Calculated properties

crystal, symmetry, case, method, result
hexagonal PuIr₃B₂, "P6/mmm, no. 191", ε_biax = +2.4% in the (0001) plane, DFT (LDA), lowest optical phonon at the zone centre (negative if imaginary) 79.69 cm⁻¹
cubic Ba₂ScSbO₆, "Fm3̄m, no. 225", ε_biax = +2.25% in the (001) plane, DFT (r2SCAN), lowest optical phonon at the zone centre (negative if imaginary) 105.8 cm⁻¹; mean electronic relative permittivity 4.211; long-wavelength refractive index (mean over directions) 2.052; birefringence (extraordinary less ordinary index) 0.008
orthorhombic Mo₂MnVPt₄, "Cmmm, no. 65", -, DFT (PBEsol), lowest optical phonon at the zone centre (negative if imaginary) 80.37 cm⁻¹
tetragonal BaPdAlSi₂, "I4mm, no. 107", -, SevenNet-l3i5 (machine-learned potential), lowest optical phonon at the zone centre (negative if imaginary) 84.47 cm⁻¹
HfAuAl, F-43m, -, PET-OMAD-S (machine-learned potential), lowest optical phonon at the zone centre (negative if imaginary) 162.4 cm⁻¹
tetragonal Ba₂Y₂LiAg₃, "I4mm, no. 107", -, hybrid DFT (HSE06), lowest optical phonon at the zone centre (negative if imaginary) 46.31 cm⁻¹
V2AlC MAX phase, P63/mmc, -1% biaxial strain in the (11-20) plane, DFT (PBEsol), lowest optical phonon at the zone centre (negative if imaginary) 113.9 cm⁻¹
LiC2O2, C2/m, "+2% biaxial strain in the (010) plane, other dimensions held", DFT (r2SCAN), lowest optical phonon at the zone centre (negative if imaginary) 94.68 cm⁻¹
Hf2SSeTe2, Pm, -, r2SCAN+D3(BJ), lowest optical phonon at the zone centre (negative if imaginary) 64.45 cm⁻¹
low cristobalite (SiO₂), -, -, PET-OMAD-S (machine-learned potential), lowest optical phonon at the zone centre (negative if imaginary) 34.01 cm⁻¹
CuPt3Al8, Pm-3m, -, EAM (force field), lowest optical phonon at the zone centre (negative if imaginary) 17.32 cm⁻¹
orthorhombic CoSi, "Pnma, no. 62", "(001)-plane biaxial strain: +2.4%, cell clamped out of plane", DFT (PBEsol), lowest optical phonon at the zone centre (negative if imaginary) 142.8 cm⁻¹
orthorhombic ordered CdS₀.₂Se₀.₆Te₀.₂, "Imm2, no. 44", -, DFT (r2SCAN), lowest optical phonon at the zone centre (negative if imaginary) 30.20 cm⁻¹; mean lattice thermal conductivity at 300 K 4.275 W/(m K); mean lattice thermal conductivity at 300 K with a single isotope of each element 4.332 W/(m K)
L10 AuCu, P4/mmm, -2.4% uniaxial strain along [001], HSE12, lowest optical phonon at the zone centre (negative if imaginary) 138.0 cm⁻¹
tetragonal Sc₃Pd₂Au, "P4/mmm, no. 123", -, MACE-MPA-0 (machine-learned potential), lowest optical phonon at the zone centre (negative if imaginary) 55.14 cm⁻¹
orthorhombic Ce₂Au₂O₂TeS, "Imma, no. 74", -, MACE-MPA-0 (machine-learned potential), lowest optical phonon at the zone centre (negative if imaginary) -43.42 cm⁻¹